DFT results

| crystal | theory | work of separation [J/m²] | shortest distance across [Å] | interface dipole [eV] |
|---|---|---|---|---|
| F-43m CdS(110) on P63/mmc InGaO3(11-20) | r2SCAN+rVV10 | 0.928 | 2.24 | 1.06 |